Simulation summary

r²SCAN gives AgCo3Pd2Se8 [R3m] a mean Bader basin volume V_Bader of Ag of 21.6 Å³, a mean Bader basin volume V_Bader of Co of 10.4 Å³, a mean Bader basin volume V_Bader of Pd of 19.2 Å³ and a mean Bader basin volume V_Bader of Se of 22.3 Å³.
r2SCAN with HSE06 band edges gives Pt_i in cubic H6Na2Pt [Fm-3m] a (0/1−) defect level above the top of the valence band of 3.99 eV, a (0/1−) defect level below the bottom of the conduction band of 0.62 eV, a (1−/2−) defect level above the top of the valence band of 4.46 eV and a (1−/2−) defect level below the bottom of the conduction band of 0.15 eV.